First-principles data

BaSrSi4O4N4 (space group P1, No. 1) by G0W0 with the Bethe-Salpeter equation (from r2SCAN) → theoretical Eg^opt (G0W0+BSE) 6.13 eV, lowest direct excitonic transition energy from G₀W₀ and the Bethe–Salpeter equation 6.13 eV, theoretical exciton binding energy included in the optical gap 0.52 eV